formula, space group, system, functional, remark, result, measured
NiCu2N2F4, No. 10, -, r2SCAN+rVV10, the magnetic order is undecided, maximum local moment m_max 1.71 μB; magnetisation μ_0M 0.22 T; energy by which FM order is favored over the best competing order 0.0 meV per magnetic atom, -
BiPdSr, No. 194, -, r2SCAN+rVV10, -, hyperbolic window width 0.48 eV; interband ε_2 averaged over 800–2500 nm 9.4, -
ordered WS0.25Te1.75, No. 6, "Sb_Te center (site 6 of 7), substitution level 1/14", r²SCAN, -, computed largest gap near E_F 0.570 eV; computed energy separation between the highest filled and lowest empty states 0.000 eV, -
Te4Sb3AsI4, Cm, -, HSE06+D3(BJ), -, lowest optical-branch frequency at the BZ center (negative for an imaginary mode) 39.76 cm⁻¹, -
I4/mmm In(101) on Immm RbO(011), -, -, r2SCAN+rVV10, -, minimum atom–atom distance between film and substrate 3.74 Å; dipole-induced potential shift at the interface 2.20 eV, -
IrRh2MgB, No. 123, -, r²SCAN, -, boron electric field gradient (EFG) asymmetry parameter 0.00, -
W3Se2S4, P3m1, -, r2SCAN+rVV10, -, shortest W–S bond length 2.42 Å; shortest W–Se bond length 2.51 Å, -
K2BaSiTe4, I-42m, -, HSE, -, "computed smallest direct band-gap energy E_g,dir 1.81 eV; computed band-gap energy (incl. SOC) 1.75 eV; computed minimum direct band gap with spin-orbit coupling 1.75 eV", -
Nb2YRb3O8, No. 164, -, r²SCAN, -, formation energy per atom -2.84 eV per atom, -
β-PbO, Pbcm, "+1% biaxial strain in the (100) plane, other dimensions held", LDA, -, lowest optical-branch frequency at the BZ center (negative for an imaginary mode) 27.77 cm⁻¹, -
amorphous Si21Ge15Te56Se8, -, -, r2SCAN+rVV10, a learned potential made the glass, "constant-volume specific heat (harmonic approximation, 500 K) 0.257 kJ/(kg K); constant-volume specific heat (harmonic approximation, 600 K) 0.259 kJ/(kg K)", -
1L SnO/Ru(10-11) interface, -, -, r2SCAN+rVV10, -, unrelaxed separation energy per unit area 1.992 J m-2; interlayer distance 2.239 Å; WF of the contact 5.093 eV; change in E_vac after adding the 2D layer -1.091 eV, -
ruthenium diselenide, No. 12, "freestanding sheet, 1-layer-thick film", HSE06+BSE, -, binding energy of the lowest Q = 0 exciton 0.615 eV; E_opt (first bright exciton) 1.331 eV, -
cubic diamond (carbon), -, +3.38% [001]/[110] shear strain, GFN1-xTB (tight binding), -, computed smallest direct gap 5.537 eV, "unstrained C (diamond, Fd-3m): smallest direct gap = 7.4 eV (single crystal, 300 K, type IIa, optical)"
MnCuSrTe3, No. 11, -, r2SCAN+rVV10, -, net spin moment 0.69 μB/atom, -
Ti2Sc2Ge2C, No. 139, -, r²SCAN, -, "number of 4p electrons per germanium atom in filled states 3.4; germanium 4p band centre (filled states only, Fermi level at zero) -2.69 eV; number of 2p electrons per carbon atom in filled states 3.4; carbon 2p band centre (filled states only, Fermi level at zero) -3.77 eV", -
Ag(100) [Fm-3m] grown on Rb2CaH4(001) [I4/mmm], -, -, r2SCAN+rVV10, -, minimum atom–atom distance between film and substrate 2.03 Å; dipole-induced potential shift at the interface 2.96 eV, -
CrMnFeGa, F-43m, -, r²SCAN, -, average volume per atom 12.8 A^3/atom, -
tantalum dihydride, No. 225, -, r²SCAN, -, modulus of rigidity (G) 77.2 GPa; Young modulus 206 GPa; Poisson coefficient 0.34; theoretical density 13.2 g/cm^3; bulk modulus 209 GPa; A^U 0.09, -
tetragonal calcium titanium trioxide, -, -, HSE, -, high-frequency dielectric constant 5.04; wavenumber of the lowest optical phonon at the Γ point -106 cm⁻¹; highest Γ-point phonon frequency including LO–TO splitting 862 cm⁻¹, CaTiO3 (Pnma): electronic permittivity = 6 (square of refractive index)
TlBe2F5, C2/c, electrons, r2SCAN with spin–orbit coupling, -, thermopower S with 1e+18 carriers/cm³ at 900 K -612 μV/K; thermopower S with 1e+19 carriers/cm³ at 900 K -414 μV/K; thermopower S with 1e+20 carriers/cm³ at 900 K -220 μV/K, -
Pd3Fe, No. 139, -, r²SCAN, -, unscreened Drude plasma energy 5.04 eV; lowest bare plasma energy over all polarisations 4.96 eV; plasmonic quality factor −ε_1/ε_2 at 633 nm 0.32; solar absorptance α_s (opaque) 32 %; light transmittance τ_v of a 10 nm layer 15 %; hyperbolic window width 0.00 eV, -
PbMnS2O8, No. 96, -, r2SCAN+U, -, Mn-site μ_spin magnitude (incl. SOC) 4.30 μB, -
stibivanite (VSb2O5), No. 15, evaluated at temperature T = 600 K, r2SCAN+U, -, frequency at which the normalised accumulated lattice thermal conductivity for 100 nm crystallites reaches 50% 59 cm⁻¹; frequency at which the normalised accumulated lattice thermal conductivity for 100 nm crystallites reaches 90% 451 cm⁻¹, -
Ga2Pd3Y, No. 194, -, r²SCAN, -, perceptual lightness L* 72; CIE 1976 a* coordinate 6; b* value 7; C*_ab 9, -
La3Fe4CmO12, No. 6, -, r2SCAN+U, -, hole effective mass m_h* at 21° to the [101] axis 1.0 mₑ; hole effective mass m_h* at 22° to the [10−1] axis 1.9 mₑ; hole effective mass along b 4.1 mₑ, -
Ga2MgLa3, No. 164, -, r²SCAN, -, reflectivity for light of wavelength 450 nm 61 %; reflectivity for light of wavelength 550 nm 62 %; reflectivity for light of wavelength 633 nm 60 %; reflectivity for light of wavelength 650 nm 60 %, -
Al3Ta5, No. 12, -, r²SCAN, -, average atomic basin volume of tantalum from Bader analysis 18.8 Å3, -
Al2Co7La3, No. 166, -, r²SCAN, -, main component V_zz of the EFG tensor at Al -2.12 ×10²¹ V/m²; aluminum electric field gradient (EFG) asymmetry parameter 0.00; Al quadrupolar coupling constant C_Q (absolute value) 7.50 MHz; highest-frequency Al NQR line 2.25 MHz, -
Rb3NaS2, P-4m2, -, r²SCAN, -, direction-averaged hole mass m_h (harmonic mean) 2.659 mₑ, -
K3Ca2Cl7, Cmc21, -, r²SCAN, -, computed electronic band gap 6.09 eV, -
MgSiAsP, I212121, 1 + 1 superlattice, GGA-PBEsol, -, electron effective mass 0.34 mₑ, -